Computed values

* potassium vanadium selenide (K2VSe3) (P-1): r²SCAN+rVV10 effective electron mass at 25° to the [1−1−1] direction 3.7 mₑ, effective electron mass at 14° to the [11−1] direction 5.6 mₑ, effective electron mass at 23° to the [1−11] direction 29 mₑ
* KAg2PSe3S (Cm): r²SCAN+rVV10 electron effective mass at 12° from the a axis 0.28 mₑ, electron effective mass perpendicular to that direction 0.19 mₑ
* C10H22N4S2 (P21/c): r²SCAN+rVV10 b-axis electron effective mass 1.3 mₑ, me* at 18° from c 1.7 mₑ, me* (18° from a*) 2.6 mₑ
* LiSnO(AsO4) (C2/c): DFT (r2SCAN) electron effective mass at 12° from c* 0.33 mₑ, electron effective mass at 12° from the a axis 0.37 mₑ, b-axis electron effective mass 0.44 mₑ
* LiIn(SeO4)2 (C2/m): DFT (r2SCAN) b-axis electron effective mass 0.37 mₑ, electron effective mass at 10° from the a axis 0.58 mₑ, electron effective mass at 10° from c* 0.72 mₑ
* silver mercury gold chloride (Ag2HgAuCl6) (P1): r²SCAN+rVV10 effective electron mass at 9° to the [011] direction 5.3 mₑ, effective electron mass at 12° to the [01−1] direction 28 mₑ
* potassium silver bromide (K4AgBr5) (I4): r²SCAN+rVV10 electron effective mass in the ab plane 0.43 mₑ, electron m* (∥ c) 0.42 mₑ
* sodium tin oxide (Na4SnO3) (Cc): DFT (r2SCAN) effective electron mass at 3° to the [10−1] direction 0.75 mₑ, effective electron mass at 4° to the [101] direction 1.2 mₑ
* NASICON-type magnesium titanium phosphate: DFT (r2SCAN) electron effective mass in the ab plane 25 mₑ, electron m* (∥ c) 35 mₑ
* Ba8P5H (I-4): r²SCAN+rVV10 electron effective mass in the ab plane 1.4 mₑ, electron m* (∥ c) 1.8 mₑ
* SrCaNBr (R3m): DFT (r2SCAN) electron effective mass in the ab plane 0.56 mₑ, electron m* (∥ c) 0.62 mₑ
* C26H10N4S4 (P-1): r²SCAN+rVV10 electron effective mass at 3° from the b axis 0.65 mₑ, effective electron mass at 18° to the [101] direction 4.2 mₑ
* Cu4ZnFeGe2S8 (Amm2): DFT (r2SCAN) electron m* (∥ c) 6.0 mₑ, b-axis electron effective mass 10 mₑ, electron m* (∥ a) 24 mₑ
* C7H6K3N3O4PbS3 (P21/m): r²SCAN+rVV10 electron effective mass at 2° from the a axis 0.57 mₑ, electron effective mass at 2° from c* 5.6 mₑ, b-axis electron effective mass 42 mₑ
* K2DyTmSe4 (P2/m): r²SCAN+rVV10 b-axis electron effective mass 0.46 mₑ, electron effective mass at 3° from the a axis 0.48 mₑ, electron effective mass at 3° from c* 0.73 mₑ
* MgSnVCl6 (P-31c): r²SCAN+U electron effective mass in the ab plane 1.6 mₑ, electron m* (∥ c) 0.97 mₑ
* La3CuO2S3 (Pnma): DFT (r2SCAN) b-axis electron effective mass 0.57 mₑ, electron m* (∥ a) 3.4 mₑ, electron m* (∥ c) 5.2 mₑ
* CrIrSbO6 (P42nm): r²SCAN+U electron effective mass in the ab plane 4.7 mₑ, electron m* (∥ c) 13 mₑ
* strontium calcium hafnium oxide (Sr3CaHf4O12) (Pm): DFT (r2SCAN) effective electron mass m*e (∥ [10−1]) 0.53 mₑ, b-axis electron effective mass 0.55 mₑ, effective electron mass m*e (∥ [101]) 2.3 mₑ